DFT results

With DFT-r2SCAN, we obtain for YAs3O9 (Cc, no. 9) a P_sp of 2.0 μC/cm2, a switching energy barrier ΔE (upper limit) of 23.3 meV per atom, a polar double-well depth (upper bound) of 23.3 meV per atom, an intrinsic coercive field E_c (upper bound) of 178 MV/cm and an energy difference ΔE (non-polar reference minus polar structure) of 23.3 meV per atom. Calculations on Pb4Zr3TiO12 (PZT 75/25) (I4mm, no. 107) with DFT-r2SCAN yield a P_sp of 81.1 μC/cm2, a switching energy barrier ΔE (upper limit) of 44.5 meV per atom, a polar double-well depth (upper bound) of 44.5 meV per atom, an intrinsic coercive field E_c (upper bound) of 9.6 MV/cm and an energy difference ΔE (non-polar reference minus polar structure) of 44.5 meV per atom. Calculations on Ba2BiInS5 (Cmc21) with r²SCAN+rVV10 yield a P_sp of 28.0 μC/cm2, a switching energy barrier ΔE (upper limit) of 117 meV per atom, a polar double-well depth (upper bound) of 117 meV per atom, an intrinsic coercive field E_c (upper bound) of 57.6 MV/cm and an energy difference ΔE (non-polar reference minus polar structure) of 117 meV per atom. With r²SCAN+U, at 0 K, by one route, we obtain for MoO3 (molybdenum trioxide) (Pc, no. 7) a P_sp of 62.3 μC/cm2.